OFR2 gives Co$_5$Pd$_3$ [R3m] (at 10 GPa) a D(E) averaged from about 0.2 eV below to about 0.2 eV above E$_F$ of 0.975 states/eV per atom, a spin polarization near the Fermi level of -66.14 % and a max. atomic spin moment m$_s$ of 1.959 Bohr magnetons.
r²SCAN gives Pr$_2$Sc$_3$Si$_4$ [Pnma] (remark: 4f levels left out) a computed VBM–CBM gap of 0.00 eV.
r2SCANh gives B$_7$GaO$_{24}$Sb$_8$Sr$_{24}$ [P-6m2] a formation energy from the elements of -2.55 eV atom⁻¹.
r2SCAN+rVV10 gives CsPaI6 [R-3m] an electric field gradient V$_{zz}$ at I of 13.7 ×10²¹ V/m², an I-site field-gradient asymmetry parameter of 0.47, an absolute value of the nuclear quadrupole coupling constant of iodine of 229 MHz and a highest nuclear quadrupole resonance frequency of iodine of 65.9 MHz.
r²SCAN predicts that Ti3NbIr [P-1] has a mean atoms-in-molecules (AIM) basin volume for Ti of 11.8 Å^3, a mean atoms-in-molecules (AIM) basin volume for Nb of 19.7 Å^3 and a mean atoms-in-molecules (AIM) basin volume for Ir of 25.6 Å^3.
TASK predicts that NaBaIrH6 [F-43m] has a computed largest spacing between adjacent energy levels near the Fermi level of 4.427 eV and a computed energy of the lowest unoccupied state relative to the highest occupied state of 4.427 eV.
r2SCAN+rVV10 predicts that IrLa$_3$NSe [P2$_1$/m] has a mean Bader charge on lanthanum atoms of 1.60 e, a mean Bader charge on iridium atoms of -1.77 e, a mean Bader charge on nitrogen atoms of -1.65 e and a mean Bader charge on selenium atoms of -1.39 e.
HSE06+SOC predicts that electron transport in orthorhombic GeMgN$_2$ [Pna2$_1$] has a Seebeck coefficient S at room temperature and doping concentration 1e+18 cm⁻³ of -323 uV/K, a Seebeck coefficient S at room temperature and doping concentration 1e+19 cm⁻³ of -143 uV/K and a Seebeck coefficient S at room temperature and doping concentration 1e+20 cm⁻³ of -38 uV/K.
GGA-PBEsol predicts that Ag$_4$Se$_4$Ti [I-42m] has an isotropically averaged refractive index n(λ → ∞) of 3.021.
r²SCAN predicts that Au$_3$Cd [Pm-3m] has a formation energy from the elements of -0.15 eV atom⁻¹.
r2SCAN+rVV10 predicts that C$_{13}$H$_9$CuN$_3$O$_3$S$_2$ [P-1] has a computed smallest direct gap of 1.23 eV.
r2SCAN+rVV10 gives Np2SnCl8 [C2/m] an E$_{VBM}$ − E$_{VBM}$(opposite spin) of 1.31 eV and an absolute difference between majority- and minority-spin CBM energies of 0.31 eV.
r²SCAN gives MgO$_{20}$Se$_8$Zn$_4$ [P1] a mean atoms-in-molecules (AIM) basin volume for Mg of 5.0 Å^3, a mean atoms-in-molecules (AIM) basin volume for Zn of 9.7 Å^3, a mean atoms-in-molecules (AIM) basin volume for Se of 14.8 Å^3 and a mean atoms-in-molecules (AIM) basin volume for O of 14.2 Å^3.
r2SCAN+rVV10 shifted to the HSE06 gap gives K$_5$PaSe$_5$ [C2/m] an index of refraction at 589 nm along a principal axis tilted 4° from a of 2.20, a 589 nm index of refraction with vibration direction nearly normal to (001) of 2.23 and an index of refraction along b at a wavelength of 589 nm of 2.34.
r2SCAN+rVV10 predicts that Au$_2$BaBiSn [I-4m2] has a modulus of elasticity in shear of 16.0 GPa, an E-modulus of 44.3 GPa, a negative ratio of transverse to axial strain of 0.39, a D$_{calc}$ of 10.4 g/cm^3, a bulk modulus of elasticity of 66.6 GPa and a universal anisotropy of 0.84.
r2SCAN+rVV10 gives Al$_3$AsTe$_3$ [Cm] a Te 5s-band center vs. VBM (occupied states) of -11.57 eV, a Te 5p PDOS per atom integrated over occupied states of 4.4 and a Te 5p-band center vs. VBM (occupied states) of -3.11 eV.
r²SCAN predicts that beta-AlNaO$_2$ has a switching energy barrier ΔE (upper limit) of 83.1 meV/atom, a potential-well depth of the polar phase (upper limit) of 83.1 meV/atom, an upper bound on the theoretical polarization switching field of 287 MV/cm and an excess energy of the non-polar reference phase over the polar crystal of 83.1 meV/atom.
r²SCAN predicts that Lu2HfO5 [Cmcm] has a volume of 14.9 Å^3/atom.
HSE gives AgCl$_6$RbSn [P312] a lowest zone-center optical phonon frequency (negative if imaginary) of 23.45 cm-1.
PBEsol+DMFT predicts that Bi$_2$Mn$_6$Ni [P-62m] (-3% biaxial strain in the (10-10) plane) has a maximum long-time d-shell magnetic moment in the paramagnetic phase of 3.726 Bohr magnetons and a max. instantaneous d moment of 3.826 Bohr magnetons.
HSE gives amorphous 39.1La$_2$O$_3$·43.8SiO$_2$·17.2Al$_2$O$_3$ (remark: a learned potential made the glass) a computed gap with tail states of 5.515 eV.
r²SCAN gives Cu$_6$Ga$_6$Sr [Immm] a reflectance at 450 nm of 65 %, a reflectance at 550 nm of 67 %, a reflectance at 633 nm of 67 % and a reflectance at 650 nm of 67 %.
HSE gives Ti3Si [Pmmn] a D(E) averaged from about 0.2 eV below to about 0.2 eV above E$_F$ of 0.482 states/eV per atom.
HSE gives CdInIrRh [F-43m] (remark: without LO-TO splitting) an ω$_{max}$(Γ) of 186 cm-1.